According to r2SCAN, TiMoAs (space group P$\bar{6}$2m, no. 189) has a ⟨ε$_{2}$^inter⟩ (800–2500 nm) of 27.
According to HSE06 + SOC, electron transport in Sr$_{2}$CaAs$_{2}$ (space group Ibam, no. 72) has a thermoelectric power at 300 K and a carrier density of 1e+18 cm⁻³ of -290 μV K⁻¹, a thermoelectric power at 300 K and a carrier density of 1e+19 cm⁻³ of -119 μV K⁻¹, a thermoelectric power at 300 K and a carrier density of 1e+20 cm⁻³ of -62 μV K⁻¹ and a thermoelectric power at 300 K and a carrier density of 1e+21 cm⁻³ of -40 μV K⁻¹.
According to HSE06, SrCuAsF(100) (space group P4/nmm, no. 129) (slab thickness = 10.2 Å) has a density of electronic states g(E) within roughly 0.2 eV on either side of the Fermi level of 0.152 states/eV per atom.
According to r²SCAN+rVV10 shifted to the HSE06 gap, Rb$_{6}$BrF$_{5}$ (space group C2/m, no. 12) has a direct optical absorption onset E$_{onset}$ at 1 μm⁻¹ of 6.40 eV, a computed offset of the absorption onset above the band gap of 0.09 eV, a direct optical absorption onset E$_{onset}$ at 10 μm⁻¹ of 7.78 eV, a 589 nm absorption coefficient due to k-conserving transitions of 0.00 per μm and an ideal PCE at 0.5 μm absorber thickness (direct transitions only) of 0.0 %.
At the r²SCAN + SOC level, electron transport in Y$_{2}$O$_{2}$(CN$_{2}$) (yttrium oxide carbodiimide) (space group P$\bar{3}$m1, no. 164) shows a thermoelectric power at 300 K and a carrier density of 1e+18 cm⁻³ of -470 μV K⁻¹, a thermoelectric power at 300 K and a carrier density of 1e+19 cm⁻³ of -276 μV K⁻¹, a thermoelectric power at 300 K and a carrier density of 1e+20 cm⁻³ of -112 μV K⁻¹ and a thermoelectric power at 300 K and a carrier density of 1e+21 cm⁻³ of -55 μV K⁻¹.
According to r2SCAN, CaIrSn (space group P4/nmm, no. 129) has a N(E$_{F}$) including spin-orbit coupling of 0.48 per eV per atom.
At the r²SCAN+rVV10 level, K$_{2}$AsTe$_{2}$ (space group Pnma, no. 62) shows a hole eff. mass (b direction) of 0.27 m0, a hole effective mass along [100] of 2.9 m0 and a hole effective mass along the c axis of 3.2 m0.
According to r2SCAN, V$_{2}$IrN (space group R3m, no. 160) has a formation energy per atom of -0.93 eV/atom.
At the r²SCAN+rVV10 level, P21/m MoTe2(001) on P6/mmm YCu5(10-10) shows a work of interfacial separation of 1.55 J/m^2, a shortest film–substrate distance of 2.51 Å and a junction contact potential of 1.29 eV.
According to r²SCAN+rVV10, cubic GaAs (110) on a monoclinic TiS$_{3}$ (001) substrate has a work of interfacial separation of 0.25 J/m^2, a shortest film–substrate distance of 3.41 Å and an interface dipole of -0.06 eV.
According to r2SCAN, BiZn$_{2}$ScO$_{6}$ (space group R3, no. 146) (T = 600 K) has a 50% thermal conductivity accumulation frequency of 48 1/cm and a 90% thermal conductivity accumulation frequency of 201 1/cm.
According to HSE06 + SOC, holes in InSbTe3 (space group R3m) has a thermoelectric power at 900 K and a carrier density of 1e+18 cm⁻³ of -80 μV K⁻¹, a thermoelectric power at 900 K and a carrier density of 1e+19 cm⁻³ of -48 μV K⁻¹, a thermoelectric power at 900 K and a carrier density of 1e+20 cm⁻³ of 134 μV K⁻¹ and a thermoelectric power at 900 K and a carrier density of 1e+21 cm⁻³ of 98 μV K⁻¹.